Simulation summary

- cinnabar-type mercury(II) selenide, Se interstitial (Se_i): r2SCAN+rVV10 with HSE06 band edges full width at half maximum of the emission band at 300 K for electron capture at charge +1 0.28 eV
- Cu10Te4S13 (Cm), interstitial H: r2SCAN with HSE06 band edges free-to-bound emission linewidth at 300 K (hole capture in charge state 0) 0.20 eV
- beta-gallia, O interstitial (O_i): DD-RSH-CAM full width at half maximum of the emission band at 300 K for electron capture at charge +1 0.99 eV
- AuBaLaSe2Te (Cmcm, No. 63), Te-site vacancy (V_Te): r2SCAN+rVV10 with HSE06 band edges (remark: further charges may be stable) full width at half maximum of the emission band at 300 K for electron capture at charge +2 0.40 eV
- Si2ON2 (Cmc21), Mn on Si's site: HSE (remark: further charges may be stable) free-to-bound emission linewidth at 300 K (hole capture in charge state -2) 0.76 eV
- Sr2GeO4 (strontium orthogermanate) (P21/c, No. 14), F replacing O (F_O), reduced coordinates (0.14, 0.17, 0.14), position 4e: r2SCAN with HSE06 band edges free-to-bound emission linewidth at 300 K (hole capture in charge state -1) 0.73 eV
- Ba2CaWO6 (barium calcium tungsten oxide) (I4/m, No. 87), F replacing O (F_O), Wyckoff position 8h (0.24, 0.3, 0): r2SCAN with HSE06 band edges (remark: further charges may be stable) free-to-bound emission linewidth at 300 K (hole capture in charge state 0) 0.67 eV
- CaTiTeO6 (P312), Cr on Ti's site: r2SCAN with HSE06 band edges free-to-bound emission linewidth at 300 K (hole capture in charge state -1) 0.66 eV
- BaLaAgSe2S (Cmcm), S vacancy: r2SCAN+rVV10 with HSE06 band edges (remark: further charges may be stable) full width at half maximum of the emission band at 300 K for electron capture at charge +2 0.35 eV
- luzonite-type As4Ga3In, In-site vacancy (V_In): r2SCAN+rVV10 with HSE06 band edges (remark: further charges may be stable) full width at half maximum of the emission band at 300 K for electron capture at charge -1 0.24 eV
- Cl6Cs2LiSc (R-3m, No. 166), Cs-site vacancy (V_Cs), 6c site (0, 0, 0.29): r2SCAN+rVV10 with HSE06 band edges (remark: further charges may be stable) full width at half maximum of the emission band at 300 K for electron capture at charge 0 0.75 eV
- Hf3O8Ti (P-1, No. 2), Nb replacing Hf (Nb_Hf), Wyckoff position 2i (0.22, 0.79, 0.77): r2SCAN with HSE06 band edges free-to-bound emission linewidth at 300 K (hole capture in charge state 0) 0.48 eV
- zinc-blende MgSe (F-43m), O on Se's site: r2SCAN+rVV10 with HSE06 band edges full width at half maximum of the emission band at 300 K for electron capture at charge +1 0.40 eV
- Mg2O3Zn (P-3m1, No. 164), Zn-site vacancy (V_Zn): r2SCAN with HSE06 band edges full width at half maximum of the emission band at 300 K for electron capture at charge -1 0.66 eV
- Cd2S3Zn (Imm2, No. 44), antisite S on the Cd sublattice (S_Cd): r2SCAN with HSE06 band edges full width at half maximum of the emission band at 300 K for electron capture at charge +1 0.37 eV
- FNa5O16Pr4Si4 (I-4, No. 82), O-site vacancy (V_O), Wyckoff site 8g, x = 0.2, y = 0.77, z = 0.05: r2SCAN with HSE06 band edges (remark: further charges may be stable) free-to-bound emission linewidth at 300 K (hole capture in charge state 0) 0.76 eV
- calcite-type scandium orthoborate, Be replacing B (Be_B): r2SCAN with HSE06 band edges (remark: further charges may be stable) full width at half maximum of the emission band at 300 K for electron capture at charge 0 0.78 eV
- C-type lanthanum(III) oxide, Y replacing La (Y_La), on the 8a site, fractional coordinates 0, 0, 0: r2SCAN with HSE06 band edges full width at half maximum of the emission band at 300 K for electron capture at charge +1 0.63 eV
- ferroelectric lithium metaniobate, Al replacing Li (Al_Li): DD-RSH-CAM (remark: further charges may be stable) free-to-bound emission linewidth at 300 K (hole capture in charge state +1) 0.69 eV
- alpha-zinc aluminum sulfide, S-site vacancy (V_S): r2SCAN with HSE06 band edges (remark: further charges may be stable) free-to-bound emission linewidth at 300 K (hole capture in charge state 0) 0.62 eV
- MgSe2Zn (P3m1, No. 156), Zn-site vacancy (V_Zn): r2SCAN+rVV10 with HSE06 band edges full width at half maximum of the emission band at 300 K for electron capture at charge -1 0.37 eV
- tetragonal PbTiO3 (P4mm), interstitial H: DD-RSH-CAM free-to-bound emission linewidth at 300 K (hole capture in charge state 0) 0.74 eV
- Li3BO3 (P21/c), Cl on O's site, site 4e at 0.14 0.17 0.72: r2SCAN with HSE06 band edges free-to-bound emission linewidth at 300 K (hole capture in charge state -1) 1.07 eV
- chalcopyrite CdGeP2 (I-42d), Ge on Cd's site: r2SCAN with HSE06 band edges full width at half maximum of the emission band at 300 K for electron capture at charge +2 0.27 eV
- GaIr2Nb2Sb (I-42d, No. 122), Nb-site vacancy (V_Nb): r2SCAN with HSE06 band edges free-to-bound emission linewidth at 300 K (hole capture in charge state 0) 0.21 eV
- triclinic samarium orthoborate, O-site vacancy (V_O), Wyckoff position 2i (0.03, 0.03, 0.77): r2SCAN with HSE06 band edges (remark: further charges may be stable) free-to-bound emission linewidth at 300 K (hole capture in charge state 0) 0.81 eV
- CsLiHgS2 (Cmme), Li on Hg's site: r2SCAN+rVV10 with HSE06 band edges full width at half maximum of the emission band at 300 K for electron capture at charge 0 0.43 eV
- GeAs2-type silicon diphosphide, interstitial H (H_i): r2SCAN+rVV10 with HSE06 band edges free-to-bound emission linewidth at 300 K (hole capture in charge state -1) 0.33 eV
- Zn3BeS4 (I-42m), F on S's site: r2SCAN with HSE06 band edges free-to-bound emission linewidth at 300 K (hole capture in charge state -1) 0.56 eV
- Ag2AlBS4 (I-4, No. 82), Ni replacing Al (Ni_Al): r2SCAN with HSE06 band edges full width at half maximum of the emission band at 300 K for electron capture at charge 0 0.27 eV
- sphalerite (zinc(II) sulfide), C replacing S (C_S): HSE free-to-bound emission linewidth at 300 K (hole capture in charge state -2) 0.40 eV
- Ba3BrInSe4 (I4/mcm, No. 140), F replacing Se (F_Se): r2SCAN+rVV10 with HSE06 band edges (remark: further charges may be stable) free-to-bound emission linewidth at 300 K (hole capture in charge state -1) 0.50 eV